Ca4AsPO (space group I4mm, No. 107)
functional: r2SCAN
remark: signs depend on the cell's orientation
electronic part of the linear electro-optic coefficient r13: 0.08 pm/V
electronic part of the linear electro-optic coefficient r51: 0.08 pm/V
electronic part of the linear electro-optic coefficient r33: -0.19 pm/V

Zr2Se3S (space group Pmn2_1, No. 31)
functional: r2SCAN and r2SCAN+rVV10
remark: signs depend on the cell's orientation
electronic part of the linear electro-optic coefficient r42: 0.72 pm/V
electronic part of the linear electro-optic coefficient r33: -3.47 pm/V
electronic part of the linear electro-optic coefficient r51: 0.64 pm/V
electronic part of the linear electro-optic coefficient r23: 0.34 pm/V
electronic part of the linear electro-optic coefficient r13: 0.30 pm/V